Simulation summary

PbP (Fm-3m, #225) was studied in r²SCAN, where its shear modulus equals 36 GPa and its Young's modulus equals 92 GPa.
BiRh3O6 (Cmmm, #65) was studied in r²SCAN, where its shear modulus equals 86.9 GPa, its Young's modulus equals 230 GPa, its Poisson ratio equals 0.32, its density equals 8.66 g/cm³, its hydrostatic bulk modulus equals 212 GPa and its universal anisotropy index equals 0.48.
Within r²SCAN, anti-K2NiF4-type Ca4As2O is found to have a shear modulus of 46 GPa and a Young's modulus of 111 GPa.
Sc4PdAu2Zn (R-3m) was studied in r²SCAN, where its shear modulus equals 41.9 GPa, its Young's modulus equals 111 GPa, its Poisson ratio equals 0.33, its density equals 8.23 g/cm³, its hydrostatic bulk modulus equals 108 GPa and its universal anisotropy index equals 0.41.
AgCuSbS4 (Imma, #74) was studied in r²SCAN, where its shear modulus equals 21.9 GPa, its Young's modulus equals 59.2 GPa, its Poisson ratio equals 0.35, its density equals 4.82 g/cm³, its hydrostatic bulk modulus equals 64.5 GPa and its universal anisotropy index equals 1.4.
Within r²SCAN, Y2ScZr3N6 (C2/m, #12) is found to have a shear modulus of 159 GPa, a Young's modulus of 385 GPa, a Poisson ratio of 0.21, a density of 6.33 g/cm³, a hydrostatic bulk modulus of 221 GPa and a universal anisotropy index of 0.03.
MgPtTeO6 (P42nm, #102) was studied in r²SCAN, where its shear modulus equals 94.2 GPa, its Young's modulus equals 244 GPa, its Poisson ratio equals 0.30, its density equals 7.52 g/cm³, its hydrostatic bulk modulus equals 197 GPa and its universal anisotropy index equals 2.8.
WMoTeSeS2 (P3m1, #156) was studied in r2SCAN+rVV10, where its shear modulus equals 36.5 GPa, its Young's modulus equals 89.2 GPa, its Poisson ratio equals 0.22, its density equals 7.46 g/cm³, its hydrostatic bulk modulus equals 40.4 GPa and its universal anisotropy index equals 4.2.
Within r²SCAN, GdCu4Au (F-43m, #216) is found to have a shear modulus of 43 GPa and a Young's modulus of 117 GPa.
HfS3 (P21/m) was studied in r2SCAN+rVV10, where its shear modulus equals 28 GPa and its Young's modulus equals 70 GPa.
Within r²SCAN, FeRh5Pt4 (P4/mmm) is found to have a shear modulus of 105 GPa, a Young's modulus of 277 GPa, a Poisson ratio of 0.32, a density of 15.8 g/cm³, a hydrostatic bulk modulus of 261 GPa and a universal anisotropy index of 0.34.
Zr3NiRuRhIn3 (P-6, #174) was studied in r²SCAN, where its shear modulus equals 42 GPa and its Young's modulus equals 114 GPa.